DFT results

HSE run on Lu₆IrBr₁₀ in P-1 finished: theoretical minimum direct band gap = 0.52 eV, theoretical Eg (with SOC) = 0.44 eV
r²SCAN run on RaSiO₃ in P2₁2₁2₁ finished: theoretical minimum direct band gap = 4.89 eV, theoretical Eg (with SOC) = 4.75 eV